Calculated properties

Compound	Symmetry	Theory	Result	measured
PbZrF6	#51	r2SCAN+rVV10	crystallographic density D_x 6.80 g/cc; signed distance to the hull of all other phases (positive above) 71 meV/atom; cohesive energy 5.29 eV atom⁻¹	PbZrF6 (Cmme): density 5.9 g/cm³
Sc3TiAs2	#123	DFT-PBE	crystallographic density D_x 4.87 g/cc; signed distance to the hull of all other phases (positive above) 31 meV/atom; cohesive energy 4.89 eV atom⁻¹; total density of states (TDOS) at E_F 1.22 per eV per atom	-